r2SCAN meta-GGA predicts that YCuGa3 (space group I-4m2) has an elastic modulus c11 of 165 GPa, an elastic modulus c12 of 50.5 GPa, an elastic modulus c13 of 63.0 GPa, an elastic modulus c33 of 178 GPa, an elastic modulus c44 of 52.0 GPa and an elastic modulus c66 of 50.9 GPa.